Simulation summary

formula	symmetry	system	observed	functional	remark	calculated VBM–CBM gap [eV]
TlGdP2S6	P21	-	-	HSE06 hybrid DFT	-	2.64
Cs2LiCmAt6	Fm-3m	-	-	r²SCAN+rVV10	-	2.36
GaPSe2S2	P21/c	-	-	HSE06 hybrid DFT	-	2.54
CsRbGe2F6	Pm	lattice fixed to that of CsKGe2F6	-	PBE0-1/3+SOC	-	6.19
KSb5S8	Pc	on the r2SCAN+rVV10 structure	optical gap = 1.82 eV (crystalline)	TASK	-	2.27
cobalt chromium nitride (CoCrN2)	R3m	-	-	HSE06 hybrid DFT	-	0.00
neodymium scandium neptunium oxide (NdScNpO6)	P-31c	-	-	r2SCAN meta-GGA	4f levels left out	2.16
strontium cadmium oxide (Sr3Cd2O5)	R-3m	-	-	HSE06 hybrid DFT	-	3.39
KDP (potassium dihydrogen phosphate)	I-42d	-	band gap = 6.95 eV (298 K)	HSE06 hybrid DFT	-	7.59
sodium silver mercury chloride (Na2AgHgCl5)	Cmc21	-	-	r²SCAN+rVV10	-	2.21
SrInAs	Pnma	-	-	r²SCAN+rVV10	-	0.00
CuIr2O6	P42/mnm	-	-	HSE06 hybrid DFT	-	0.51
Na3HBrCl	P21/m	-	-	HSE06 hybrid DFT	-	3.89
Ba2SiS4 (barium thiosilicate)	Ama2	-	-	DSH	-	4.86
Zn3Sn2O7	Cmc21	-	-	HSE06 hybrid DFT	-	2.99
Ag2SeO4	Fddd	-	-	DD-r²SCANH with spin-orbit coupling	-	3.60
magnesium aluminum selenide (MgAl2Se4)	P-42m	P222 configuration	-	HSE06 hybrid DFT	-	3.08
Zn(VO)2(PO4)2	Fdd2	-	-	r²SCAN+U	-	1.59
BaCaSr2Au8 intermetallic	C2/m	-	-	HSE06 hybrid DFT	-	0.00
InNb3O9	P21	-	-	HSE06 hybrid DFT	-	4.29
Ir2Ni4In2BC	I4/mmm	-	-	PBEsol+SOC	-	0.00
Ba2CaBi2 intermetallic	Cmc21	-	-	r²SCAN+rVV10	-	1.17
Au3AsS3	R3c	-	-	HSE06 hybrid DFT	-	2.34
yttrium copper sulfide (YCuS2)	Cm	-	-	DFT (PBEsol)	-	1.17